Simulation summary

| crystal | symmetry | system | theory | remark | result | expt. |
|---|---|---|---|---|---|---|
| YScO3 | Pnma | F on O's site, site 4c at 0.44 0.25 0.63 | r2SCAN with HSE06 band edges | further charges may be stable | (1+/0) level relative to the valence band maximum 5.60 eV; (1+/0) level's depth below the conduction band minimum 0.73 eV | - |
| LaCrMoO<sub>6</sub> | P-31c | - | r2SCAN+U | - | minimum Mo–O interatomic distance 1.92 angstrom; minimum Cr–O interatomic distance 1.97 angstrom; minimum La–O interatomic distance 2.45 angstrom | - |
| CrMn<sub>5</sub>Ru<sub>2</sub> | C2 | - | r2SCAN | - | average Bader charge of Cr 0.44 e; average Bader charge of Mn 0.34 e; average Bader charge of Ru -1.06 e | - |
| portlandite Ca(OH)<sub>2</sub> | - | - | r2SCAN | - | lattice constant c 4.839 angstrom | a = 3.59, c = 4.91 Å (CdI2 type) |
| BaSiTeO6 | P312 | at 300 K | r2SCAN | - | cubic anharmonicity of the forces at classical thermal amplitudes as a percentage of the harmonic term 12; four-phonon scattering as a percentage of all scattering of heat-carrying phonons 5; coherences' conductivity κ<sub>C</sub> as a percentage of total lattice thermal conductivity 2 | - |
| Bi<sub>2</sub>Sb<sub>2</sub>S<sub>3</sub> | R-3m | electron carriers | HSE06 + SOC | - | (S²σ/τ)_max at room temperature subject to abs(S) ≥ 100 μV/K 9.9 ×10¹⁰ W/(m K² s) | - |
| V<sub>5</sub>Mo<sub>4</sub>Cr<sub>2</sub> | P-1 | - | r2SCAN | - | atomic volume 14.0 Å³ per atom | - |
| Mg5Pd4Pt | P4/mmm | +1.12% shear strain between [100] and [001] | r2SCAN | - | ΔE vs. the undeformed cell 0.457 meV per atom; shearing stress 0.846 GPa | - |